Computed values

tetragonal La5Cu4AuAl15 intermetallic (I4mm, no. 107); r²SCAN; average partial charge on lanthanum by Bader partitioning: 1.38 e; average partial charge on copper by Bader partitioning: -2.21 e; average partial charge on gold by Bader partitioning: -3.07 e; average partial charge on aluminum by Bader partitioning: 0.33 e
triclinic Ba3Ge2B6O16 (P-1, no. 2); r²SCAN; average partial charge on barium by Bader partitioning: 1.68 e; average partial charge on germanium by Bader partitioning: 2.49 e; average partial charge on boron by Bader partitioning: 2.43 e; average partial charge on oxygen by Bader partitioning: -1.54 e
SrMgBi2 (I4/mmm); r2SCAN+rVV10; average partial charge on strontium by Bader partitioning: 1.39 e; average partial charge on magnesium by Bader partitioning: 1.50 e; average partial charge on bismuth by Bader partitioning: -1.45 e
tetragonal iron antimonide Fe2Sb (I4/mmm, no. 139); r²SCAN; average partial charge on iron by Bader partitioning: 0.19 e; average partial charge on antimony by Bader partitioning: -0.38 e